formula & space group & functional & result \\
\hline
In4Ga2Se5S & Cm & PET-MAD-S 1.6+D3(BJ) (machine-learned potential) & volume of the unit cell (24 atoms) 648.7 Å³; volume per atom 27.03 Å³ \\
K2CdGeCl6 & R3 & AM05 & unit-cell volume (hexagonal axes, 30 atoms) 829.0 Å³ \\